Simulation summary

Task: estimate the WC result for Na4Y2ScInS8 in C2/m (+3% biaxial strain in the (100) plane, other dimensions held).
Answer: calculated smallest direct gap 1.033 eV